Task: estimate the r²SCAN+SOC result for ZrGeSe3S in Cmc21.
Answer: spin-orbit-induced spin splitting in the valence band 9 meV, linear-in-k valence-band spin-splitting parameter 0.18 eV Å and spin-splitting energy ΔE (CB) 0.00 meV

Q: What does r²SCAN give for Ni₂O₃ in R-3c?
A: The volume is 9 A^3/atom.

Q: What does r²SCAN give for GdPuO₄ in I4₁/amd?
A: The calculated energy gap is 0.4 eV.

Q: What does r²SCAN give for La₆AuZn₅ in Immm?
A: The volume is 27 A^3/atom.

Q: What does r²SCAN with HSE06 band edges give for Vac(P) in B₂AsP in P-4m2 (in the growth that favours it most) (remark: further charges may be stable)?
A: The defect formation energy of the +1 charge state for E_F at the valence band edge is 4.71 eV, the defect formation energy of the -1 charge state for E_F at the valence band edge is 4.60 eV, the defect formation energy of the -2 charge state for E_F at the valence band edge is 5.83 eV and the defect formation energy of the -3 charge state for E_F at the valence band edge is 7.79 eV.

Q: What does r²SCAN give for Sn6SiO8 in F-43m (+2.25% shear strain between [110] and [001]) (remark: doubtful: the cells may differ in a second way, such as a distortion that only some of them made, so their differences needn't come from the stated change)?
A: The polarization-averaged long-wavelength refractive index is 2.221.

Q: What does r²SCAN give for the 155Gd Mössbauer effect in Gd₃ONTe₂ in Pnma?
A: The average Mössbauer isomer shift (IS) referenced to a source in a matrix of SmPd₃ is 0.50 mm/s.

Task: estimate the HSE06 result for LaBiO₄ in I4₁/a.
Answer: electronic contribution to the dielectric constant 4.55, n 2.13, Δn 0.043, electronic zero-frequency reflectivity R(0) 0.131 and electronic dipole polarizability 11.6 Å³ per formula unit

Q: What does HSE06 give for the (100) facet of CaMoSiO₅ in C2/c (O-terminated, with O and CaMoSiO beneath, from the bulk band edges)?
A: The surface IP is 5.2 eV.

Q: What does r²SCAN+rVV10 give for HfSSe in P6₃mc (-0.75% uniaxial strain along [1-100])?
A: The calculated minimum direct band gap is 1.829 eV.

Q: What does r²SCAN with HSE06 band edges give for Te on Sb's site in half-Heusler HfCoSb in F-43m (in the growth that favours it most) (remark: further charges may be stable)?
A: The E_form (E_F at midgap) is 0.03 eV.

Q: What does r²SCAN give for a configurationally random alloy of Ga₀.₅Fe₀.₅N in F-43m?
A: The formation energy from the elements is -0.3 eV per atom.

Q: What does r²SCAN+rVV10 give for Au(111)/Sr-ended SrMoO₃(001)?
A: The interfacial work of separation is 1.50 J/m², the work of adhesion (limited to the metal's work of cohesion) is 1.50 J/m², the contact angle θ is 77 degrees and the interfacial separation is 2.90 Å.

Task: estimate the r²SCAN+U shifted to the HSE06 gap result for GdCrTeO₆ in P-31c.
Answer: direct absorption onset at α = 1 μm⁻¹ 4.71 eV, calculated absorption edge offset above E_g 0.20 eV, direct absorption onset at α = 10 μm⁻¹ 6.11 eV, direct optical absorption coefficient α at λ = 589 nm 0.00 per μm and theoretical maximum power conversion efficiency of a 0.5 μm thick solar cell from direct absorption 0.0 %

Q: What does HSE06 give for Li4P4O8N4H4·4H2O in P-1?
A: The calculated smallest valence-to-conduction band separation at the same k-point is 6.32 eV and the calculated E_gap with SO coupling is 6.32 eV.

Task: estimate the SevenNet-0 (machine-learned potential) result for MgScNO in Pbcm.
Answer: lowest zone-centre optic mode frequency (negative when imaginary) 109.4 cm^-1

Q: What does r²SCAN give for niobium dissolved at low concentration in Zr₇In₃N₂ in Cmmm?
A: The Nb solution enthalpy is 0.00 eV, the Nb dissolution enthalpy under solute-saturated conditions is 0.00 eV and the volume change per Nb solute atom is 1.2 Å3.

Task: estimate the r²SCAN+rVV10 result for Cs₂Bi₂PuS₆ in C2/m.
Answer: average volume of cesium atoms by Bader partitioning 37.6 Å3, average volume of bismuth atoms by Bader partitioning 22.1 Å3, average volume of plutonium atoms by Bader partitioning 19.0 Å3 and average volume of sulfur atoms by Bader partitioning 32.3 Å3

Task: estimate the r²SCAN result for Ti₂Mo₂C₃ in R-3m (on the lattice of Zr2Mo2C3).
Answer: average nearest-neighbour interatomic distance 2.170 Å and mean distance between the titanium site and the 3 closest atoms 2.116 Å

Q: What does r²SCAN give for Sc4Ru2CuZn in R-3m?
A: The number of electrons in occupied 3d states per Zn atom is 9.9 and the E_F-referenced center of mass of the occupied Zn 3d partial DOS is -7.45 eV.

Q: What does r²SCAN give for La2Pt4In3Si in P-4m2?
A: The number of electrons in occupied 5s states per In atom is 1.2, the E_F-referenced center of mass of the occupied In 5s partial DOS is -6.14 eV, the number of electrons in occupied 5p states per In atom is 2.1, the E_F-referenced center of mass of the occupied In 5p partial DOS is -3.09 eV, the number of electrons in occupied 3p states per Si atom is 2.8 and the E_F-referenced center of mass of the occupied Si 3p partial DOS is -3.27 eV.

Q: What does r²SCAN give for La₃Y₄Ag in P4/mmm?
A: The energy width ΔE of the hyperbolic window is 0.00 eV and the mean imaginary dielectric constant ε₂ due to interband transitions at wavelengths of 800 to 2500 nm is 35.

Q: What does B3LYP give for Ba₁₃LaAcSn₁₃O₄₂ in P1?
A: The formation energy from the elements is -2.4 eV per atom.

Task: estimate the r²SCAN result for Pd₅Pt₅Al₂ in C2/m.
Answer: number of electrons in occupied 4d states per Pd atom 9.3, E_F-referenced center of mass of the occupied Pd 4d partial DOS -2.90 eV, number of electrons in occupied 5d states per Pt atom 9.0, E_F-referenced center of mass of the occupied Pt 5d partial DOS -3.15 eV, number of electrons in occupied 3p states per Al atom 2.1 and E_F-referenced center of mass of the occupied Al 3p partial DOS -4.60 eV